{"compound": "AsO5ScSr", "space_group": "C2/c, No. 15", "system": "electrons", "method": "r2SCAN+SOC", "absolute Seebeck coefficient S(T = 900 K) at doping level N = 1e+18 cm⁻³ [μV K⁻¹]": -554, "absolute Seebeck coefficient S(T = 900 K) at doping level N = 1e+19 cm⁻³ [μV K⁻¹]": -357, "absolute Seebeck coefficient S(T = 900 K) at doping level N = 1e+20 cm⁻³ [μV K⁻¹]": -173}
{"compound": "Ca2OTe", "space_group": "P4/nmm, No. 129", "system": "holes", "method": "r2SCAN+SOC", "absolute Seebeck coefficient S(T = 900 K) at doping level N = 1e+18 cm⁻³ [μV K⁻¹]": 678, "absolute Seebeck coefficient S(T = 900 K) at doping level N = 1e+19 cm⁻³ [μV K⁻¹]": 480, "absolute Seebeck coefficient S(T = 900 K) at doping level N = 1e+20 cm⁻³ [μV K⁻¹]": 284, "absolute Seebeck coefficient S(T = 900 K) at doping level N = 1e+21 cm⁻³ [μV K⁻¹]": 111}
{"compound": "SrSb2F12", "space_group": "P-1", "system": "electrons", "method": "HSE06+SOC", "absolute Seebeck coefficient S(T = 900 K) at doping level N = 1e+18 cm⁻³ [μV K⁻¹]": -598, "absolute Seebeck coefficient S(T = 900 K) at doping level N = 1e+19 cm⁻³ [μV K⁻¹]": -400, "absolute Seebeck coefficient S(T = 900 K) at doping level N = 1e+20 cm⁻³ [μV K⁻¹]": -210, "absolute Seebeck coefficient S(T = 900 K) at doping level N = 1e+21 cm⁻³ [μV K⁻¹]": -61}
{"compound": "CdCsLuTe3", "space_group": "Cmcm, No. 63", "system": "electrons", "method": "HSE06+SOC", "absolute Seebeck coefficient S(T = 900 K) at doping level N = 1e+18 cm⁻³ [μV K⁻¹]": -605, "absolute Seebeck coefficient S(T = 900 K) at doping level N = 1e+19 cm⁻³ [μV K⁻¹]": -407, "absolute Seebeck coefficient S(T = 900 K) at doping level N = 1e+20 cm⁻³ [μV K⁻¹]": -215, "absolute Seebeck coefficient S(T = 900 K) at doping level N = 1e+21 cm⁻³ [μV K⁻¹]": -73}
{"compound": "RbSn2Br5", "space_group": "I4/mcm", "system": "electrons", "method": "r2SCAN+SOC", "absolute Seebeck coefficient S(T = 900 K) at doping level N = 1e+18 cm⁻³ [μV K⁻¹]": -606, "absolute Seebeck coefficient S(T = 900 K) at doping level N = 1e+19 cm⁻³ [μV K⁻¹]": -408, "absolute Seebeck coefficient S(T = 900 K) at doping level N = 1e+20 cm⁻³ [μV K⁻¹]": -217, "absolute Seebeck coefficient S(T = 900 K) at doping level N = 1e+21 cm⁻³ [μV K⁻¹]": -96}
{"compound": "olivine GeNaO4Y", "system": "electrons", "method": "r2SCAN+SOC", "absolute Seebeck coefficient S(T = 900 K) at doping level N = 1e+18 cm⁻³ [μV K⁻¹]": -537, "absolute Seebeck coefficient S(T = 900 K) at doping level N = 1e+19 cm⁻³ [μV K⁻¹]": -340, "absolute Seebeck coefficient S(T = 900 K) at doping level N = 1e+20 cm⁻³ [μV K⁻¹]": -159}
{"compound": "AlO2Tl", "space_group": "Fd-3m, No. 227", "system": "holes", "method": "r2SCAN+SOC", "absolute Seebeck coefficient S(T = 900 K) at doping level N = 1e+18 cm⁻³ [μV K⁻¹]": 850, "absolute Seebeck coefficient S(T = 900 K) at doping level N = 1e+19 cm⁻³ [μV K⁻¹]": 652, "absolute Seebeck coefficient S(T = 900 K) at doping level N = 1e+20 cm⁻³ [μV K⁻¹]": 454, "absolute Seebeck coefficient S(T = 900 K) at doping level N = 1e+21 cm⁻³ [μV K⁻¹]": 255}
{"compound": "sodium hexachlororhodate(III) (Na3RhCl6)", "space_group": "P-31c, No. 163", "system": "holes", "method": "HSE06+SOC", "remark": "The holes are so heavy that they may hop rather than move in bands, which the calculation assumes", "absolute Seebeck coefficient S(T = 900 K) at doping level N = 1e+18 cm⁻³ [μV K⁻¹]": 833, "absolute Seebeck coefficient S(T = 900 K) at doping level N = 1e+19 cm⁻³ [μV K⁻¹]": 634, "absolute Seebeck coefficient S(T = 900 K) at doping level N = 1e+20 cm⁻³ [μV K⁻¹]": 436, "absolute Seebeck coefficient S(T = 900 K) at doping level N = 1e+21 cm⁻³ [μV K⁻¹]": 237}
{"compound": "P2Sr4Te", "space_group": "Fd-3m, No. 227", "system": "holes", "method": "r2SCAN+SOC", "absolute Seebeck coefficient S(T = 900 K) at doping level N = 1e+18 cm⁻³ [μV K⁻¹]": 806, "absolute Seebeck coefficient S(T = 900 K) at doping level N = 1e+19 cm⁻³ [μV K⁻¹]": 609, "absolute Seebeck coefficient S(T = 900 K) at doping level N = 1e+20 cm⁻³ [μV K⁻¹]": 410, "absolute Seebeck coefficient S(T = 900 K) at doping level N = 1e+21 cm⁻³ [μV K⁻¹]": 213}
{"compound": "BiCuSF2", "space_group": "Cmcm", "system": "electrons", "method": "r2SCAN+SOC", "absolute Seebeck coefficient S(T = 900 K) at doping level N = 1e+18 cm⁻³ [μV K⁻¹]": -600, "absolute Seebeck coefficient S(T = 900 K) at doping level N = 1e+19 cm⁻³ [μV K⁻¹]": -403, "absolute Seebeck coefficient S(T = 900 K) at doping level N = 1e+20 cm⁻³ [μV K⁻¹]": -220, "absolute Seebeck coefficient S(T = 900 K) at doping level N = 1e+21 cm⁻³ [μV K⁻¹]": -103}
{"compound": "Ba5F2N4Zr", "space_group": "Amm2, No. 38", "system": "holes", "method": "r2SCAN+SOC", "remark": "The undoped crystal's own electrons and holes change the coefficient by 10 μV/K or more up to 10¹⁸ per cm³ at 900 K, and the second set's often at heavier doping and lower temperature too. Those values hang on the gap, and on giving electrons and holes the same relaxation time. r2SCAN usually makes a gap too narrow. HSE06 gives these bands a gap of 1.81 eV", "absolute Seebeck coefficient S(T = 900 K) at doping level N = 1e+18 cm⁻³ [μV K⁻¹]": 728, "absolute Seebeck coefficient S(T = 900 K) at doping level N = 1e+19 cm⁻³ [μV K⁻¹]": 545, "absolute Seebeck coefficient S(T = 900 K) at doping level N = 1e+20 cm⁻³ [μV K⁻¹]": 348, "absolute Seebeck coefficient S(T = 900 K) at doping level N = 1e+21 cm⁻³ [μV K⁻¹]": 163}
{"compound": "Sb2TeS5", "space_group": "Cmcm", "system": "electrons", "method": "HSE06+SOC", "absolute Seebeck coefficient S(T = 900 K) at doping level N = 1e+18 cm⁻³ [μV K⁻¹]": -326, "absolute Seebeck coefficient S(T = 900 K) at doping level N = 1e+19 cm⁻³ [μV K⁻¹]": -364, "absolute Seebeck coefficient S(T = 900 K) at doping level N = 1e+20 cm⁻³ [μV K⁻¹]": -197, "absolute Seebeck coefficient S(T = 900 K) at doping level N = 1e+21 cm⁻³ [μV K⁻¹]": -18}